First-principles data

CsRb2SiF7 in P4/mbm was studied in r2SCAN, harmonic, where its r²SCAN-calculated S_vib at 298 K equals 336 J/(mol K), its minimum r2SCAN phonon frequency at cell-doubling zone-boundary points (negative if imaginary) equals 26 cm⁻¹, its max. phonon frequency at q = 0 (r2SCAN, without NAC) equals 759 cm⁻¹, its ⟨ω_ph⟩ (r2SCAN) equals 270 cm⁻¹, its r2SCAN ZPE equals 50.1 meV per atom and its r²SCAN minimum phonon frequency (negative if imaginary, otherwise set to 0) equals 0 cm⁻¹. Within a learned potential, quasi-harmonic to first order, at constant pressure, on a structure that the potential relaxed and DFT didn't, LiFe2Co2P12 in C2/m, monoclinic is found to have a heat capacity at constant pressure at 300 K by a learned potential of 354 J/(mol K). reidite (ZrSiO4) in I41/a was studied in PET-OMAD-S (machine-learned potential), where its lowest Γ-point phonon frequency excluding acoustic modes (imaginary reported as negative) equals 192.6 cm⁻¹, its linear CTE α_avg (300 K) equals 4.638 ppm/K, its macroscopic Grüneisen parameter at 300 K equals 1.135, its isobaric heat capacity C_p at T = 300 K equals 100.98 J/(mol K) and its entropy at 298.15 K equals 80.40 J/(mol K). When ZrSiO4 (phase not stated) is measured, the Grüneisen parameter is 1.08 (298 K) and the standard entropy is 84.5 J/(mol K) (298 K). When ZrSiO4 (zircon, I41/amd) is measured, the linear thermal expansion coefficient is 4.62 10⁻⁶/K (298 to 1273 K) and the heat capacity is 101 J/(mol K) (273 K, refractory material). Within PET-OMAD-S (machine-learned potential), Heusler TiCu2In in Fm-3m, cubic is found to have a lowest Γ-point phonon frequency excluding acoustic modes (imaginary reported as negative) of 135.5 cm⁻¹, a linear CTE α_avg (300 K) of 15.07 ppm/K, a macroscopic Grüneisen parameter at 300 K of 2.094, an isobaric heat capacity C_p at T = 300 K of 97.72 J/(mol K) and an entropy at 298.15 K of 143.20 J/(mol K).